Simulation summary

| Compound | Symmetry | Theory | Remark | Result |
|---|---|---|---|---|
| rutile-type manganous fluoride | - | MACE-MPA-0 (machine-learned potential) | not the ground state | unit cell volume (6 atoms) 83.64 Å³ |
| NbPt2S2Se4 | P3m1 | r²SCAN+rVV10 | - | volume of the unit cell 190.0 Å³; number of atoms in the cell 9; volume per atom 21.11 Å³ |